First-principles data

Compound  Space group  Method  Result
tetragonal TaRu  -  WC  unit cell volume 31.23 Å³; number of atoms in the cell 2
rhombohedral Ba3Mn2O8  R-3m  r2SCAN+U  unit cell volume (hexagonal axes) 607.2 Å³; number of atoms in the cell 39; volume per atom 15.57 Å³
Ba2CoNbO6  P4/mmm  MACE-MPA-0 (machine-learned potential)  unit cell volume (10 atoms) 139.2 Å³
tetragonal NbAl3  P4/mmm  DFT (PBEsol)  unit cell volume (Z = 1) 65.51 Å³
hexagonal PbBeS2  P-6m2  r2SCAN+rVV10  unit cell volume 198.0 Å³; number of formula units Z 2
rhombohedral MgCd4S5  R3m  r2SCAN meta-GGA  unit cell volume (hexagonal axes) 745.1 Å³; number of atoms in the cell 30
ScNi2Ge  P63/mmc  r2SCAN meta-GGA  unit cell volume (8 atoms) 112.9 Å³; volume per atom 14.11 Å³
Sc2CoIn  P4/mmm  MACE-MPA-0 (machine-learned potential)  unit cell volume (Z = 1) 75.65 Å³
monoclinic Na3Eu2BiS6  C2/m  PET-OMat-S (machine-learned potential)  unit cell volume (24 atoms) 582.4 Å³; volume per atom 24.27 Å³
trigonal Sr2ThS3  P-3m1  DFT (PBEsol)  unit cell volume (Z = 1) 148.5 Å³
monoclinic AlTa3C4  C2/m  MACE-MPA-0 (machine-learned potential)  unit cell volume (16 atoms) 175.0 Å³
rhombohedral CaAgAl2  R-3m  DFT (PBEsol)  unit cell volume (hexagonal axes, 36 atoms) 711.7 Å³; volume per atom 19.77 Å³
trigonal BeTe  P-3m1  DFT-LDA  unit cell volume (Z = 2) 88.11 Å³
L12 ScPt3  -  r2SCAN meta-GGA  unit cell volume 62.96 Å³; number of atoms in the cell 4; volume per atom 15.74 Å³
orthorhombic TiMoN2  Pmma  DFT (PBEsol)  unit cell volume 76.97 Å³; number of atoms in the cell 8
PtSi  Pm-3m  r2SCAN meta-GGA  unit cell volume (2 atoms) 28.50 Å³; volume per atom 14.25 Å³